DFT results

NbMo5PtCu in Pmm2 by PET-MAD-S 1.6 (machine-learned potential) → lowest optical phonon frequency at Γ (imaginary shown as negative) 98.77 cm^-1
LiAg2PS4 in I-42m, S vacancy by r2SCAN with HSE06 band edges → zero-phonon line (ZPL) for electron capture at q = +1 2.19 eV, relaxation energy E_rel (electron capture, initial charge +1) 0.66 eV, mean phonon energy ħω for electron capture at q = +1 41 meV, Huang–Rhys factor (lower bound) for electron capture in the +1 charge state 16.1, classical energy barrier to non-radiative electron capture by the defect in charge state +1 0.88 eV, peak emission energy Eem for electron capture at charge +1 (if radiative) 1.53 eV
YF3 in No. 165 by r2SCAN+U, at the ground state's structure → estimated depth of the Ce³⁺ 5d level below the conduction band edge 1.32 eV
amorphous Ta0.7Hf0.3O2.35 on monolayer MoS2 by r2SCAN with hybrid band edges (remark: a learned potential made the glass; this method failed its lab check) → conduction band discontinuity (insulator relative to the semiconductor) 1.596 eV, valence band discontinuity (hole barrier) 2.063 eV
Cu3Sn in No. 194 by r2SCAN → phonon energy at 50% accumulation of the 77 K electrical resistivity 10 meV
Hf2Ga3 on AlGaN2(10-10) by r2SCAN with HSE06 band edges (remark: this method failed its lab check) → electron Schottky barrier 1.62 eV, hole Schottky barrier 2.56 eV
Sr2Pt4AgAs3 in No. 115 by PET-MAD-S 1.6 (machine-learned potential) (remark: without LO-TO splitting) → highest Γ-point phonon frequency 223 cm^-1
Sc2PtAl8 in No. 123 by r2SCAN → unscreened free-carrier plasma energy ħω_p 4.82 eV, smallest principal Drude plasma energy ħω_p 3.00 eV, lowest plasmon energy ħω_pl 16.28 eV, solar absorptance of an opaque sample 42 %, luminous transmittance of a 10 nm thick film 16 %, hyperbolic spectral bandwidth Δ(ħω) 0.00 eV
K2ZrGe2O7 in No. 15, Sb_Ge center by r2SCAN with HSE06 band edges (remark: further charges may be stable) → zero-phonon line for hole capture in charge state -1 3.64 eV, reorganisation energy λ for hole capture by a centre of charge -1 1.32 eV, average phonon energy for hole capture in charge state -1 61 meV, lower bound on the Huang–Rhys factor S for hole capture in charge state -1 21.5, classical energy barrier for hole capture by multiphonon emission at charge -1 1.03 eV, luminescence peak if a centre of charge -1 captures a hole radiatively 2.33 eV
Mg8In5Sn in No. 82 by r2SCAN → mean Mg Bader volume 8.9 Å3, mean In Bader volume 43.7 Å3, mean Sn Bader volume 46.7 Å3
ZnIn2GeN4 in I-42m, interstitial Cd by r2SCAN (remark: with one Zn atom pushed out of its site, may include the filling of a band, with the framework broken) → binding energy of a single interstitial Cd atom -4.06 eV
Na2CN2(2 0 -1) slab in No. 12, N termination above Na by r2SCAN → N surface-atom displacement along the outward normal, referenced to the slab center -0.05 Å
La3Rh2 in P-3m1 by r2SCAN → formation energy per atom -0.7 eV/atom
MgIrB in P6222 by r2SCAN → absorptive part of the interband relative permittivity at 3 eV 16, absorptive part of the interband relative permittivity at 5 eV 11
SnTaF7 in No. 11, holes by r2SCAN with spin–orbit coupling → absolute Seebeck coefficient S(T = 600 K) at doping level N = 1e+18 cm⁻³ 804 μV K⁻¹, absolute Seebeck coefficient S(T = 600 K) at doping level N = 1e+19 cm⁻³ 605 μV K⁻¹, absolute Seebeck coefficient S(T = 600 K) at doping level N = 1e+20 cm⁻³ 407 μV K⁻¹, absolute Seebeck coefficient S(T = 600 K) at doping level N = 1e+21 cm⁻³ 206 μV K⁻¹
CePt2Al2 in P4/nmm by r2SCAN → V/N 19 Å³/atom
LaInGeS4 in No. 4 by r2SCAN (remark: signs depend on the cell's orientation) → second-order non-linear optical coefficient d23 10.3 pm/V, second-order non-linear optical coefficient d22 -6.97 pm/V, second-order non-linear optical coefficient d14 -6.35 pm/V, second-order non-linear optical coefficient d16 6.32 pm/V
Cs2LaCeSe4 in No. 164 by r2SCAN+rVV10 → mean Cs Bader volume 38.9 Å3, mean La Bader volume 22.5 Å3, mean Ce Bader volume 21.9 Å3, mean Se Bader volume 39.9 Å3
CuPS3 in No. 136, holes by HSE06 with spin–orbit coupling → absolute Seebeck coefficient S(T = 600 K) at doping level N = 1e+18 cm⁻³ 745 μV K⁻¹, absolute Seebeck coefficient S(T = 600 K) at doping level N = 1e+19 cm⁻³ 547 μV K⁻¹, absolute Seebeck coefficient S(T = 600 K) at doping level N = 1e+20 cm⁻³ 350 μV K⁻¹, absolute Seebeck coefficient S(T = 600 K) at doping level N = 1e+21 cm⁻³ 165 μV K⁻¹
LiPdH in P4/mmm, neutral O interstitial, 48-atom cell, from the pure elements by SCAN (remark: doubtful: it includes the strain energy of another functional's geometry) → formation energy -2.7 eV
Ba2Ag4Sn5 in No. 71 by r2SCAN → absorptive part of the interband relative permittivity at 3 eV 10, absorptive part of the interband relative permittivity at 5 eV 5.4
orthorhombic Ti9Se2(100) on tetragonal Ba2ZnN2(110) by r2SCAN+rVV10 (remark: this method failed a lab check: work of separation) → ideal work of separation 2.56 J/m^2
HgIn2Te(10-11) slab in No. 166 by r2SCAN+rVV10 → surface energy per unit area 0.5 J/m^2
InSiTe3 in No. 162, at 300 K by r2SCAN+rVV10 → median vg of heat-carrying phonons along the κ_max direction 1.6 km s⁻¹, median lifetime of phonons carrying heat along the best-conducting direction 16 ps
thenardite-type Cd2SiO4 by r2SCAN → average ħω_LO 53 meV
LiPF6 in No. 148 by r2SCAN → CBM effective mass 0.79 m_0
Sc3Hf5As8 in No. 166 by r2SCAN → density of states at the Fermi energy 0.40 per eV per atom
Ti8FeRh3 in No. 123 by r2SCAN → electron count per formula unit in the interstitial region 0.37
EuMoO4F in No. 14, at 300 K by r2SCAN → κph ∥ a 2.3 W m-1 K-1, lattice thermal conductivity along [010] 1.9 W m-1 K-1, lattice thermal conductivity along the c axis 2.6 W m-1 K-1
NiAg3 in No. 123 by r2SCAN → formation energy per atom 0.2 eV/atom
amorphous AlHfTiOx (Al:Hf:Ti = 56:34:10) by r2SCAN+rVV10 (remark: a learned potential made the glass) → ion-clamped dielectric constant 3.73, static dielectric constant κ 15.2
ZrNi4Zn3 in No. 51 by r2SCAN → plasma frequency ωp 3.34 eV, root-mean-square Fermi velocity 4.05 ×10⁵ m/s, bulk resistivity × electron mean free path 19.5 ×10⁻¹⁶ Ω m², plasma frequency along the direction where it is lowest 2.04 eV, ωp,max 3.84 eV, ρ0λ along the best axis 15.3 ×10⁻¹⁶ Ω m²